With PBEsol, we obtain for Pd10Au2In3Bi in Pmmm a unit cell volume of 259.7 Å³, a number of formula units Z of 1 and a volume per atom of 16.23 Å³. Calculations on Li2BAsO4 in Pc with PBEsol yield a unit cell volume of 232.8 Å³ and a number of formula units Z of 2. With r2SCAN, we obtain for Zn3Be11S13 in P1 a unit cell volume of 418.5 Å³ and a number of atoms in the cell of 27. With mBEEF, we obtain for VZrCN in I41md a unit cell volume of 171.5 Å³ and a number of formula units Z of 4. Calculations on Ca2In in P-62m with r2SCAN yield a unit cell volume (Z = 3) of 296.9 Å³ and a volume per atom of 32.99 Å³. Calculations on Sn3SiGeC3 in P3m1 with PBEsol yield a unit cell volume (8 atoms) of 133.6 Å³ and a volume per atom of 16.71 Å³. Calculations on Cs2Pt3S4 in Fmmm with PBEsol yield a unit cell volume of 950.6 Å³ and a number of formula units Z of 4. Calculations on WReS4 in P-6m2 with rev-vdW-DF2 yield a unit cell volume of 106.9 Å³ and a number of atoms in the cell of 6. Calculations on BaSrSc4O8 in P-31m with r2SCAN yield a unit cell volume (14 atoms) of 234.3 Å³. Calculations on MgWSe4 in P2/c with HSE06 yield a unit cell volume of 283.4 Å³ and a number of formula units Z of 2. With r2SCAN, we obtain for Mg8Ag2In in Imm2 a unit cell volume (Z = 2) of 464.4 Å³. With r2SCAN, we obtain for Pt5AgSn2 in P4/mmm a unit cell volume (8 atoms) of 132.6 Å³. Calculations on Rb2AgVS4 in Fddd with r2SCAN0 yield a unit cell volume of 1830 Å³ and a number of formula units Z of 8. With vdW-DF-cx, we obtain for WCoCu in I4mm a unit cell volume (Z = 2) of 74.62 Å³ and a volume per atom of 12.44 Å³. With r2SCAN+rVV10, we obtain for Ga(CO3)F in P2/c a unit cell volume (Z = 2) of 116.5 Å³. Calculations on K3AlH6 in P21/c with r2SCAN yield a unit cell volume of 303.2 Å³ and a number of formula units Z of 2. With r2SCAN, we obtain for Ho3SbO7 in Cmcm a unit cell volume of 570.7 Å³, a number of formula units Z of 4 and a volume per atom of 12.97 Å³. Calculations on Hf4TiMoSi4 in P4/m with PBEsol yield a unit cell volume of 165.2 Å³ and a number of formula units Z of 1. With PET-OMat-S (machine-learned potential), we obtain for MgScInSi in Pmmm a unit cell volume of 78.85 Å³ and a number of atoms in the cell of 4. Calculations on Na3PaHf2S6 in C2/m with r2SCAN yield a unit cell volume (24 atoms) of 491.5 Å³ and a volume per atom of 20.48 Å³. With PET-OMAD-S+D3(BJ) (machine-learned potential), we obtain for In5Ga2AlN8 in P3m1 a unit cell volume of 217.1 Å³ and a number of formula units Z of 1. Calculations on SrCo2As2 in I4/mmm with MACE-MPA-0 (machine-learned potential) yield a unit cell volume (Z = 2) of 183.9 Å³ and a volume per atom of 18.39 Å³. Calculations on Zn2NCl in R3m with PBE+D3(BJ) yield a unit cell volume (hexagonal axes) of 199.1 Å³, a number of formula units Z of 3 and a volume per atom of 16.59 Å³. With vdW-DF-cx, we obtain for Ag3BiSe4 in I-42m a unit cell volume of 461.1 Å³, a number of atoms in the cell of 16 and a volume per atom of 28.82 Å³. Calculations on Be3MgSeTe3 in R3m with HSE06 yield a unit cell volume (hexagonal axes, 24 atoms) of 563.0 Å³. With r2SCAN, we obtain for Na2SnCl5F in Cm a unit cell volume (Z = 2) of 423.6 Å³ and a volume per atom of 23.54 Å³. With r2SCAN, we obtain for SrPdAs in P-6m2 a unit cell volume of 213.2 Å³, a number of atoms in the cell of 9 and a volume per atom of 23.69 Å³. Calculations on Pb5Te3I4 in P-1 with r2SCAN+rVV10 yield a unit cell volume (Z = 1) of 475.3 Å³ and a volume per atom of 39.61 Å³. With r2SCAN+U, we obtain for Ba2CdNpO6 in P21/c a unit cell volume of 318.0 Å³ and a number of atoms in the cell of 20. Calculations on HoCrO4 in I41/amd with r2SCAN+U yield a unit cell volume of 310.6 Å³, a number of atoms in the cell of 24 and a volume per atom of 12.94 Å³. With PBEsol, we obtain for Na2TaNbO6 in P4/m a unit cell volume of 118.7 Å³, a number of formula units Z of 1 and a volume per atom of 11.87 Å³. With PET-OMAD-S (machine-learned potential), we obtain for Sn5Ge6C in Pm a unit cell volume (12 atoms) of 299.6 Å³.